DFT results

1. niobium(100)/monoclinic bismuth vanadate (010) stack: r2SCAN+rVV10 shortest distance across 2.01 Å, interface dipole -1.66 eV
2. R-3m BaNiF6(11-20) on Pn-3m Ag2O(100): r2SCAN+rVV10 shortest distance across 2.21 Å, interface dipole 1.70 eV
3. Im-3m Ta(110) on R-3 ZnSnF6(01-12): r2SCAN+rVV10 shortest distance across 2.05 Å, interface dipole -0.806 eV
4. P-421c Pd4Se(100) on P21/c SrBiO3(011): r2SCAN+rVV10 shortest distance across 2.02 Å, interface dipole 1.26 eV